First-principles data

r2SCAN meta-GGA gives Au3SbS3 [R3c] a volume of the conventional unit cell (hexagonal axes) of 962.2 Å³, a number of formula units Z of 6 and a volume per atom of 22.91 Å³.
r2SCAN meta-GGA predicts that SnS [Pnma] (remark: doubtful: it relaxed to a cell whose proportions differ from the given one's by over 8%) has a volume of the conventional unit cell (8 atoms) of 203.3 Å³ and a volume per atom of 25.41 Å³.
HSE06 hybrid DFT gives GdPd2Ga3 [P6/mmm] a volume of the conventional unit cell of 105.6 Å³, a number of atoms in the cell of 6 and a volume per atom of 17.60 Å³.
PET-OMAD-S (machine-learned potential) gives Y6WO12 [R-3] a volume of the conventional unit cell (hexagonal axes, Z = 3) of 756.1 Å³ and a volume per atom of 13.26 Å³.
r2SCAN meta-GGA predicts that Ac3CmBi4 [I4/mmm] has a volume of the conventional unit cell of 629.8 Å³, a number of atoms in the cell of 16 and a volume per atom of 39.36 Å³.
r2SCAN+U predicts that FeRh2IrO8 [Cmmm] has a volume of the conventional unit cell of 251.0 Å³ and a number of atoms in the cell of 24.
DFT (PBEsol) gives HfSi2Ge3 [I-4m2] a volume of the conventional unit cell (Z = 2) of 280.8 Å³.
r2SCAN meta-GGA gives Ta4ZnGeC2 [P-6m2] a volume of the conventional unit cell of 113.6 Å³ and a number of formula units Z of 1.
HSE06 hybrid DFT predicts that LiTaTe2 [P63/mmc] has a volume of the conventional unit cell (8 atoms) of 178.5 Å³.
DFT (PBEsol) predicts that Al4Zr3C6 [R-3m] has a volume of the conventional unit cell (hexagonal axes, Z = 3) of 468.5 Å³ and a volume per atom of 12.01 Å³.
DFT (PBEsol) predicts that ScPd2Cd [Fm-3m] has a volume of the conventional unit cell of 270.0 Å³ and a number of formula units Z of 4.
DFT (PBEsol) predicts that Hf9Ta2NbO3 [P-3m1] has a volume of the conventional unit cell of 254.4 Å³ and a number of atoms in the cell of 15.
MS-PBEl predicts that Cu3Au-type ZrPt3 has a volume of the conventional unit cell of 64.02 Å³, a number of atoms in the cell of 4 and a volume per atom of 16.01 Å³.
DFT (PBEsol) predicts that ScGa2AlO6 [P4/mmm] has a volume of the conventional unit cell (Z = 1) of 113.9 Å³ and a volume per atom of 11.39 Å³.
r2SCAN meta-GGA predicts that Zr5NbPd4 [P4/mmm] has a volume of the conventional unit cell of 189.3 Å³ and a number of atoms in the cell of 10.
r2SCAN meta-GGA gives Tc2P3 [C2/m] a volume of the conventional unit cell (20 atoms) of 286.8 Å³.
HSE06 hybrid DFT gives PbSrInSbO6 [F-43m] a volume of the conventional unit cell (Z = 4) of 544.0 Å³.
r2SCAN+rVV10 gives Cs2PbGeI6 [R-3] a volume of the conventional unit cell (hexagonal axes, 30 atoms) of 1330 Å³ and a volume per atom of 44.35 Å³.
r2SCAN meta-GGA gives Ca6Mg19Al4 [F-43m] a volume of the conventional unit cell (116 atoms) of 2905 Å³.
DFT (PBEsol) gives GdCdAsO [P4/nmm] a volume of the conventional unit cell of 149.4 Å³ and a number of atoms in the cell of 8.
PBEsol+D3(BJ) gives SnCl4 [P2/c] a volume of the conventional unit cell (10 atoms) of 252.0 Å³ and a volume per atom of 25.20 Å³.
r2SCAN+rVV10 predicts that CsAg2AuTe2 [C2/m] has a volume of the conventional unit cell of 712.3 Å³ and a number of formula units Z of 4.
WC gives wurtzite CdS [P63mc] a volume of the conventional unit cell of 98.69 Å³, a number of formula units Z of 2 and a volume per atom of 24.67 Å³.
optB86b-vdW gives GaGe [F-43m] a volume of the conventional unit cell of 189.1 Å³ and a number of atoms in the cell of 8.